* NpGdRa2O6 in Fm-3m: r²SCAN hull distance 0.0 meV atom⁻¹, atomization energy per atom 6.19 eV per atom, density 9.04 g/cm³
* Pd4CaSr in F-43m: r²SCAN average QTAIM charge of Sr 1.32 e, average QTAIM charge of Ca 1.38 e, average QTAIM charge of Pd -0.68 e
* In3Tl2NaBr6 in C2/m: r²SCAN+rVV10 shifted to the HSE06 gap RI at 589 nm (33° from the c axis) 2.43, real part of the refractive index for E ∥ b at 589 nm 2.46, n (λ = 589 nm, E at 16° to a) 2.47
* Fe2B(001) grown on BaSiF6(10-10): r²SCAN+rVV10 shortest interfacial contact distance 1.60 Å, interface dipole Δ 1.29 eV
* IrNbTa14 in Cmmm: r²SCAN main component Vzz of the EFG tensor at Nb 7.92 ×10²¹ V/m², EFG asymmetry parameter η at the Nb site 0.42, magnitude of e²qQ/h at the Nb site 61.3 MHz, maximum niobium nuclear quadrupole resonance (NQR) frequency 10.1 MHz
* Mg3Yb4H14 in P-62m, n-type carriers: HSE06+SOC thermopower at 300 K for a doping level of 1e+18 cm⁻³ -608 μV K⁻¹, thermopower at 300 K for a doping level of 1e+19 cm⁻³ -410 μV K⁻¹, thermopower at 300 K for a doping level of 1e+20 cm⁻³ -216 μV K⁻¹, thermopower at 300 K for a doping level of 1e+21 cm⁻³ -52 μV K⁻¹
* Mn3NbHf2 in P21/m, wavelength: 633, thickness: 10: r²SCAN redness minus yellowness (a* − b*) 0.0
* In4CdAs4S in R3m, positive charge carriers (holes): r²SCAN+SOC (remark: The undoped crystal's own electrons and holes change the coefficient by 10 μV/K or more up to 10¹⁸ per cm³ at 300 K, up to 10¹⁹ at 600 K and up to 10²⁰ at 900 K, and the second set's often at heavier doping and lower temperature too. Those values, of which some even have their sign reversed, hang on the gap, and on giving electrons and holes the same relaxation time. r2SCAN usually makes a gap too narrow. HSE06 gives these bands a gap of 0.39 eV) thermopower at 300 K for a doping level of 1e+18 cm⁻³ 228 μV K⁻¹, thermopower at 300 K for a doping level of 1e+19 cm⁻³ 159 μV K⁻¹, thermopower at 300 K for a doping level of 1e+20 cm⁻³ 65 μV K⁻¹, thermopower at 300 K for a doping level of 1e+21 cm⁻³ 27 μV K⁻¹
* ZrY2As3 in I4/mmm: r²SCAN Fermi-level density of states 0.28 per eV per atom
* U3Ni2P4 in C2/m: r²SCAN cell volume per atom 17.9 Å³/atom
* PaPdCsTe3 in P21/m: r²SCAN+rVV10 cell volume per atom 35.3 Å³/atom
* SnNiLa2N in P21/m: r²SCAN real part ε1 of the complex permittivity for 633 nm light 4.2, imaginary part of the relative permittivity at 633 nm 13
* SrAl2SiO3N2 in P212121, (010) surface, ending in Sr over N (out of AlN), Al (out of AlN) and O, from the bulk band edges: r²SCAN surface ionization potential 6.01 eV
* LaSb5O12(0001) surface in R-3m, half a plane of La termination above Sb, from the bulk band edges: r²SCAN surface electron affinity (EA) 2.30 eV
* monoclinic HfO2 in P21/c, Y on Hf's site next to a vacancy of O: HSE06 (remark: shallow levels aren't counted) highest stable charge state q_max 1 e, minimum stable defect charge q -2 e
* VPt3 in Pm-3m: r²SCAN CIELAB lightness L* 83, redness (a*) -2, CIELAB yellow-blue coordinate b* -6, metric chroma C*ab 6